Computed values

compound; symmetry; system; theory; result
WMoTe2Se2; P-6m2; at 300 K; r2SCAN+rVV10; "frequency at which the normalised accumulated lattice thermal conductivity reaches 50% 62 1/cm; frequency at which the normalised accumulated lattice thermal conductivity reaches 90% 101 1/cm"
WGe2 (tungsten germanide); Pnma; at 300 K; r2SCAN; "frequency at which the normalised accumulated lattice thermal conductivity reaches 50% 89 1/cm; frequency at which the normalised accumulated lattice thermal conductivity reaches 90% 167 1/cm"
IrP2O7; P-1; at 600 K; r2SCAN; "frequency at which the normalised accumulated lattice thermal conductivity reaches 50% 59 1/cm; frequency at which the normalised accumulated lattice thermal conductivity reaches 90% 180 1/cm"
Sr2PbZrO6 (strontium lead zirconium oxide); P2_1/c; at 600 K; r2SCAN; "frequency at which the normalised accumulated lattice thermal conductivity reaches 50% 52 1/cm; frequency at which the normalised accumulated lattice thermal conductivity reaches 90% 227 1/cm"
Ca5(PO4)3F; P6_3/m; at 300 K; r2SCAN; frequency at which the normalised accumulated lattice thermal conductivity reaches 50% 72 1/cm
AmAsO4; I4_1/a; at 600 K; r2SCAN; "frequency at which the normalised accumulated lattice thermal conductivity reaches 50% 51 1/cm; frequency at which the normalised accumulated lattice thermal conductivity reaches 90% 217 1/cm"
MgVO3 (magnesium vanadium oxide); Cmcm; at 600 K; r2SCAN+U; "frequency at which the normalised accumulated lattice thermal conductivity reaches 50% 73 1/cm; frequency at which the normalised accumulated lattice thermal conductivity reaches 90% 491 1/cm"
Ba2ZnSbP; P21/m; at 300 K; r2SCAN+rVV10; "frequency at which the normalised accumulated lattice thermal conductivity reaches 50% 39 1/cm; frequency at which the normalised accumulated lattice thermal conductivity reaches 90% 92 1/cm"
Cu2ZnGeTe4; I-4; at 300 K; r2SCAN+rVV10; "frequency at which the normalised accumulated lattice thermal conductivity reaches 50% 33 1/cm; frequency at which the normalised accumulated lattice thermal conductivity reaches 90% 74 1/cm"
hexagonal CsNiF3; P6_3/mmc; at 300 K; r2SCAN+U; "frequency at which the normalised accumulated lattice thermal conductivity reaches 50% 143 1/cm; frequency at which the normalised accumulated lattice thermal conductivity reaches 90% 251 1/cm"
Mg2P2Se6; C2/m; at 600 K; r2SCAN+rVV10; "frequency at which the normalised accumulated lattice thermal conductivity reaches 50% 41 1/cm; frequency at which the normalised accumulated lattice thermal conductivity reaches 90% 79 1/cm"
SrDy2O4 (strontium dysprosium oxide); Pnma; at 600 K; r2SCAN; "frequency at which the normalised accumulated lattice thermal conductivity reaches 50% 59 1/cm; frequency at which the normalised accumulated lattice thermal conductivity reaches 90% 150 1/cm"
HfZr2Pd4Sb4 (hafnium zirconium palladium antimonide); I-42m; at 300 K; r2SCAN; "frequency at which the normalised accumulated lattice thermal conductivity reaches 50% 41 1/cm; frequency at which the normalised accumulated lattice thermal conductivity reaches 90% 98 1/cm"
RuAsP; Pmn2_1; at 300 K; r2SCAN; "frequency at which the normalised accumulated lattice thermal conductivity reaches 50% 105 1/cm; frequency at which the normalised accumulated lattice thermal conductivity reaches 90% 202 1/cm"
SnSe (tin selenide); I4/m; at 300 K; r2SCAN+rVV10; "frequency at which the normalised accumulated lattice thermal conductivity reaches 50% 26 1/cm; frequency at which the normalised accumulated lattice thermal conductivity reaches 90% 75 1/cm"
GeNb2O6; Cc; at 300 K; r2SCAN; "frequency at which the normalised accumulated lattice thermal conductivity reaches 50% 56 1/cm; frequency at which the normalised accumulated lattice thermal conductivity reaches 90% 171 1/cm"